Computed values

Compound, Space group, Case, Theory, Result
BaMg2Al2N4, Cm, electrons, r²SCAN + spin-orbit coupling, highest power factor over relaxation time (300 K) 7.1 ×10¹⁰ W/(m K² s); highest power factor over relaxation time (600 K) 22 ×10¹⁰ W/(m K² s); highest power factor over relaxation time (900 K) 38 ×10¹⁰ W/(m K² s)
ScYN2, Pmmn, -, PET-OMAD-S (machine-learned potential), lowest optical phonon at the zone centre (negative if imaginary) 147.3 cm⁻¹; mean lattice thermal conductivity at 300 K 9.956 W/(m K); mean lattice thermal conductivity at 300 K with a single isotope of each element 9.957 W/(m K)
LiSnBr3, P2_1/m, "(0 1 0) facet, slab thickness = 4.3 Å", DFT-HSE06, surface electron affinity 2.68 eV
MnRhZnGa, F-43m, -, DFT-r2SCAN, magnetisation 0.80 T; spin polarisation at Fermi level 25 %
Sr3LaMnCrO8, Amm2, -, r²SCAN+U, mean on site force constant (Sr) 132 N/m; mean on site force constant (La) 185 N/m; mean on site force constant (Mn) 458 N/m; mean on site force constant (Cr) 358 N/m; mean on site force constant (O) 172 N/m
SmEr3S6, P21/m, -, DFT-r2SCAN, highest polar longitudinal frequency 357 cm-1
MgZnGa, C2/m, -, DFT-r2SCAN, elastic constant (C11) 80.5 GPa; elastic constant (C12) 49.9 GPa; elastic constant (C13) 56.3 GPa; elastic constant (C22) 128 GPa; elastic constant (C23) 40.6 GPa; elastic constant (C33) 90.5 GPa
CdSnP14, Pnma, -, r²SCAN shifted to the HSE06 gap, theoretical onset above band gap 0.28 eV; onset of direct absorption at 10 per μm 2.65 eV; direct absorption at 589 nm 0.00 per μm; efficiency of an ideal solar cell 0.5 μm thick by direct absorption 14.2 %